CrVTa in Imma, No. 74 (partner: Zn(0001), face: (0 1 0)) was studied in PBEsol, where its PBEsol work of adhesion Wad of the interface with Zn(0001) equals 3.76 J m⁻² and its wetting ratio with the zinc (0001) surface calculated using the PBEsol functional equals 3.89.